triclinic IrV₂S₆ (P-1), 193Ir Mössbauer effect
functional: r2SCAN+rVV10
Ir isomer shift δ (vs. Ir metal): -0.44 mm/s